Calculated properties

Task: estimate the isotropic Eliashberg theory in r2SCAN result for ScV2MoC3H in R3m (spin-orbit: if heavy).
Answer: superconducting critical temperature T_c from the isotropic Eliashberg equations 18.1 K

Q: What does isotropic Eliashberg theory in PBEsol give for Ti2V3C5 in R-3m?
A: The superconducting critical temperature T_c from the isotropic Eliashberg equations is 11.5 K.

Q: What does isotropic Eliashberg theory in r2SCAN give for Mg3B4H2 in P-3m1 (spin-orbit: if heavy)?
A: The superconducting critical temperature T_c from the isotropic Eliashberg equations is 16.8 K.

Q: What does isotropic Eliashberg theory in r2SCAN give for ZnGaAl in P3m1?
A: The superconducting critical temperature T_c from the isotropic Eliashberg equations is 3.9 K.

Q: What does isotropic Eliashberg theory in r2SCAN give for Nb4Ba3O12 in Im-3m (spin-orbit: if heavy)?
A: The superconducting critical temperature T_c from the isotropic Eliashberg equations is 0.0 K.

Q: What does isotropic Eliashberg theory in r2SCAN give for Y4AlSe3 in Pm-3m?
A: The superconducting critical temperature T_c from the isotropic Eliashberg equations is 0.0 K.